Computed values

With HSE06+D3, we obtain for C6H6In2F2S4 in P-1 (at 1 GPa) a calculated smallest direct gap of 4.283 eV.

With r2SCAN, we obtain for Ca2Co5B4 in Fmmm a nearest neighbours (Co–B) of 1.97 Å and a nearest neighbours (Ca–B) of 2.81 Å.

Calculations on Li4Np3S8 in R-3m with r2SCAN yield an energy above hull of 57 meV/atom, a cohesive energy of 4.56 eV/atom, a density of 4.74 g/cm³ and a formation energy with spin-orbit coupling of -1.689 eV/atom.

Calculations on Cs2GdTmS4 in P-3m1 with r²SCAN+rVV10 yield a volume of 28 Å³/atom.